DFT results

## zincblende gallium(III) antimonide (space group F4̄3m, cubic), migration of the Ca interstitial, q=+2
DFT-r2SCAN results
migration barrier for 3D diffusion: 1.49 eV